Calculated properties

Crystal, Space group, Theory, Result
intermetallic LaPtCuAl5, Imm2, r2SCAN, ε_2^inter(0.5 eV) 47; ε_2^inter(0.75 eV) 29; ε_2^inter(1 eV) 27; ε_2^inter(1.25 eV) 26; ε_2^inter(1.5 eV) 27; ε_2^inter(2 eV) 29
intermetallic LiGd2Ru, Fm-3m, r2SCAN, ε_2^inter(0.5 eV) 42; ε_2^inter(0.75 eV) 34; ε_2^inter(1 eV) 30; ε_2^inter(1.25 eV) 20; ε_2^inter(1.5 eV) 15; ε_2^inter(2 eV) 16
Mg2Au4Zn, C2/m, r2SCAN, ε_2^inter(3 eV) 6.2; ε_2^inter(5 eV) 3.4
platinum boride Pt2B, Fddd, r2SCAN, ε_2^inter(3 eV) 13; ε_2^inter(5 eV) 8.9
Sc2Ru5GeSi2, P4/mbm, r2SCAN, ε_2^inter(0.5 eV) 28; ε_2^inter(0.75 eV) 11; ε_2^inter(1 eV) 8.0; ε_2^inter(1.25 eV) 9.8; ε_2^inter(1.5 eV) 15; ε_2^inter(2 eV) 15
FeGa, R-3m, r2SCAN, ε_2^inter(0.5 eV) 43; ε_2^inter(0.75 eV) 44; ε_2^inter(1 eV) 46; ε_2^inter(1.25 eV) 46; ε_2^inter(1.5 eV) 38; ε_2^inter(2 eV) 25
Ti4SiN2S, P-6m2, r2SCAN, ε_2^inter(0.5 eV) 54; ε_2^inter(0.75 eV) 49; ε_2^inter(1 eV) 31; ε_2^inter(1.25 eV) 31; ε_2^inter(1.5 eV) 26; ε_2^inter(2 eV) 21
intermetallic TaMoIr2, I4/mmm, r2SCAN, ε_2^inter(3 eV) 24; ε_2^inter(5 eV) 14
intermetallic RuRhPd2, R3m, r2SCAN, ε_2^inter(3 eV) 19; ε_2^inter(5 eV) 4.8
Sc4Bi2SbTe, P2/m, r²SCAN+rVV10, ε_2^inter(3 eV) 14; ε_2^inter(5 eV) 7.8
SrCdBi2, I4/mmm, r²SCAN+rVV10, ε_2^inter(3 eV) 17; ε_2^inter(5 eV) 6.3
intermetallic YHfPt2, P2_1/m, r2SCAN, ε_2^inter(0.5 eV) 57; ε_2^inter(0.75 eV) 44; ε_2^inter(1 eV) 34; ε_2^inter(1.25 eV) 27; ε_2^inter(1.5 eV) 23; ε_2^inter(2 eV) 21